Simulation summary

With SevenNet-0 (machine-learned potential), we obtain for tetragonal Al1 H5 K2 [P4/mmm] a volume of the conventional unit cell of 123.2 Å³ and a number of atoms in the cell of 8.

With B3LYP, we obtain for ferberite (FeWO4) a volume of the conventional unit cell (12 atoms) of 139.2 Å³.

Calculations on tetragonal Ag2 La1 Y3 [P4/mmm] with r²SCAN+SOC yield a volume of the conventional unit cell of 166.7 Å³ and a number of atoms in the cell of 6.

Calculations on cubic Mg3 Te4 Zn1 [P-43m] with DFT (r2SCAN) (remark: doubtful) yield a volume of the conventional unit cell of 259.3 Å³ and a number of formula units Z of 1.

Calculations on BaIrS2 [Cmcm] with vdW-DF-cx yield a volume of the conventional unit cell (16 atoms) of 385.2 Å³ and a volume per atom of 24.08 Å³.

Calculations on orthorhombic Al4 As1 Cu2 P1 Se4 [C222] with DFT (r2SCAN) yield a volume of the conventional unit cell (24 atoms) of 518.5 Å³.

With vdW-DF2, we obtain for tetragonal Pt8 Re1 [I4/mmm] a volume of the conventional unit cell of 308.5 Å³ and a number of atoms in the cell of 18.

With rigid-ion Morse (force field), we obtain for NiTiO3 [R3] a volume of the conventional unit cell (hexagonal axes, Z = 12) of 625.9 Å³.

Calculations on rhombohedral CmBO3 [R-3c] with r²SCAN+rVV10 yield a volume of the conventional unit cell (hexagonal axes) of 387.9 Å³ and a number of atoms in the cell of 30.

With DFT (r2SCAN), we obtain for cubic Bi1 Ca3 Sr1 Te3 [Pm-3m] a volume of the conventional unit cell (8 atoms) of 275.0 Å³.

Calculations on Mg9InAl2 [P4/mmm] with DFT (r2SCAN) yield a volume of the conventional unit cell of 253.2 Å³, a number of formula units Z of 1 and a volume per atom of 21.10 Å³.

Calculations on primitive-mixed CuAu Cu2ZnSnS4 with DFT-PBEsol yield a volume of the conventional unit cell of 155.3 Å³ and a number of atoms in the cell of 8.